Simulation summary

crystal; symmetry; functional; states at the Fermi level [per eV per atom]
ZrNbW4; F-43m; DFT (r2SCAN); 0.43
Mg2Au3Al; Cmmm; DFT (r2SCAN); 0.26
Hf4NiCuP2; Pm; DFT (r2SCAN); 0.62
CuRuO4; I41/a; r2SCAN+U+rVV10; 0.33